[r2SCAN+U] FrBa2Ni2F9 [R3m]: magnetic moment = 0.00 μB per formula unit
[r2SCAN+rVV10] Na2HfI6 [I4/m]: magnetic moment = 0.00 μB per formula unit
[DFT-r2SCAN] MgPd2Sn2 [P3m1]: magnetic moment = 0.00 μB per formula unit
[DFT-PBEsol] FeCo3Ni2 [P3m1] (remark: doubtful; another spin order may be lower): magnetic moment = 8.19 μB per formula unit
[DFT-r2SCAN] HfMnGe [P-62m]: magnetic moment = 2.66 μB per formula unit
[DFT-r2SCAN] ThOs3B2 [P6/mmm]: magnetic moment = 0.00 μB per formula unit
[DFT-r2SCAN] Cu2Al4Bi [I4/mmm]: magnetic moment = 0.00 μB per formula unit
[DFT-r2SCAN] SrRuO3 [C2/m]: magnetic moment = 0.00 μB per formula unit